First-principles data

formula; space group; functional; remark; ΔHf [eV/atom]
monoclinic Na₂Cr₂PuS₆; C2/m, #12; DFT-r2SCAN; -; -1.41
tetragonal LiRbK₂OI₂; I4mm, #107; DFT (LDA); doubtful: it includes the strain energy of another functional's geometry; -1.55
trigonal Zr₃Te₄S₂; P3m1, #156; r²SCAN+rVV10; -; -1.29
trigonal Ni₂AgAl₃; P3m1, #156; mBEEF; -; -0.23
defect chalcopyrite CdGa2S4; I-4; vdW-DF3-opt2; -; -0.72
monoclinic Co₃IrTe₈; C2/m, #12; r²SCAN+rVV10; -; -0.20
triclinic PdSe₂Br₆; P1̄, #2; rVV10; -; -0.45
monoclinic Tl₂Cr₂SiTe₆; C2/m, #12; r²SCAN+rVV10; -; -0.30
hexagonal W₂MoTe₄Se₂; P6̄m2, #187; r²SCAN+rVV10; -; -0.27
Fr4CaP2; R-3m; DFT-PBEsol; -; -0.20
trigonal Ba₂Pt; P3̄m1, #164; r²SCAN+rVV10; -; -0.67
hexagonal Y₃ZnGa₃Ge₂; P6̄2m, #189; rSCAN; doubtful: it includes the strain energy of another functional's geometry; -0.70